Computed values

Q: What does PBE+D3(BJ) give for Sb$_{4}$S$_{3}$Te$_{3}$ in C2/m, no. 12?
A: The unit cell volume is 564.5 Å³ and the number of formula units Z is 2.

Q: What does DFT (r2SCAN) give for the Ti-V-Tc-Co compound TiV$_{2}$Tc$_{2}$Co in P4$_{2}$/mmc, no. 131?
A: The unit cell volume (24 atoms) is 326.4 Å³.

Task: estimate the DFT (r2SCAN) result for the V-W-Mn-Fe compound V$_{4}$W$_{2}$MnFe in Pmm2, no. 25 (remark: doubtful: the cells may be in different spin or electronic states, so their differences needn't come from the stated change).
Answer: volume of the unit cell (8 atoms) 109.2 Å³

Q: What does r²SCAN+rVV10 give for CuHfSnO$_{5}$ (copper hafnium tin oxide) in P2$_{1}$, no. 4?
A: The volume of the conventional unit cell is 375.7 Å³ and the number of formula units Z is 4.

Q: What does hybrid DFT (HSE06) give for Sr7BeMn16F48 in Cm?
A: The conventional cell volume is 2218 Å³ and the number of formula units Z is 2.

Task: estimate the DFT-PBEsol result for CdSnAsSb in I2$_{1}$2$_{1}$2$_{1}$, no. 24.
Answer: volume of the conventional unit cell (Z = 4) 496.7 Å³

Task: estimate the PET-OMat-S (machine-learned potential) result for AgSe (silver selenide) in C2/m, no. 12.
Answer: cell volume 182.9 Å³ and number of atoms in the cell 8

Task: estimate the hybrid DFT (HSE06) result for In$_{3}$BN$_{2}$P$_{2}$ in P$\bar{4}$m2, no. 115.
Answer: volume of the conventional unit cell 133.1 Å³, number of formula units Z 1 and volume per atom 16.63 Å³

Q: What does PET-OMat-S (machine-learned potential) give for IrNiSi$_{4}$ (iridium nickel silicide) in C2/m, no. 12?
A: The unit-cell volume (24 atoms) is 346.7 Å³.

Task: estimate the SevenNet-0 (machine-learned potential) result for cesium sodium iron chloride double perovskite.
Answer: unit cell volume (40 atoms) 1142 Å³

Q: What does rVV10 give for BaSr$_{5}$S$_{3}$I$_{6}$ in Cm, no. 8?
A: The volume of the unit cell is 1133 Å³, the number of atoms in the cell is 30 and the volume per atom is 37.78 Å³.

Q: What does MACE-MPA-0 (machine-learned potential) give for InGaAl2Sb4 in Pm, #6?
A: The unit cell volume is 250.8 Å³, the number of formula units Z is 1 and the volume per atom is 31.35 Å³.

Q: What does DFT-PBEsol give for the Sc-Hf-Ru-Cu compound ScHfRuCu in F$\bar{4}$3m, no. 216?
A: The unit cell volume is 261.7 Å³ and the number of formula units Z is 4.

Task: estimate the r²SCAN+rVV10 result for CuPdTe$_{3}$ (copper palladium telluride) in P$\bar{3}$m1, no. 164.
Answer: conventional cell volume 1701 Å³, number of formula units Z 14 and volume per atom 24.30 Å³

Q: What does DFT (r2SCAN) give for KTl$_{3}$F$_{4}$ (potassium thallium fluoride) in Pm, no. 6?
A: The unit cell volume (Z = 1) is 169.4 Å³.

Q: What does r²SCANh give for HgAl$_{2}$BiSbTe in Cm, no. 8?
A: The unit cell volume is 387.6 Å³ and the number of atoms in the cell is 12.